Formula  Symmetry  Functional  Result
zinc oxide (ZnO)  P3m1, No. 156  r2SCAN  Zn-projected mean phonon frequency 185 1/cm; O-projected mean phonon frequency 452 1/cm
Zr<sub>8</sub>C<sub>4</sub>ON<sub>3</sub>  R-3m, No. 166  r2SCAN  lightness (L*) 69; a* (CIELAB colour) 21; b* coordinate in CIELAB colour space 31; CIELAB chroma C* 38